Calculated properties

Al₂O₃, migration of the Ge_Al–V_Al pair, corundum, q = -2 | r²SCAN (remark: this method missed its lab check) | migration barrier (within the (0 0 1) plane): 2.31 eV
CSi, migration of the Ag interstitial, 4H, q = +1 | CCSD(T) embedded in RPA+ (remark: this method missed its lab check) | migration barrier (within the (0 0 1) plane): 0.47 eV